r2SCAN+rVV10 gives wurtzite HgTe [P63mc] a unit cell volume (Z = 2) of 139.3 Å³ and a volume per atom of 34.83 Å³.